formula, space group, method, effective density of valence states at 300 K [per cm³], distance to the next valence band of its spin [eV], distance to the valence top of the other spin [eV]
Na3Ce2PrS6, C2/m, r2SCAN, 1.4e+21, 0.00, 2.01
GdGe2O7Sc, C2, r2SCAN, 1.6e+20, 0.08, 0.06